{"compound": "RbAtCl₄", "space_group": "I4/mcm", "method": "r2SCAN+rVV10", "calculated minimum direct band gap [eV]": 2.62, "calculated Eg^SOC [eV]": 2.57, "calculated lowest direct bandgap including spin-orbit interaction [eV]": 2.68}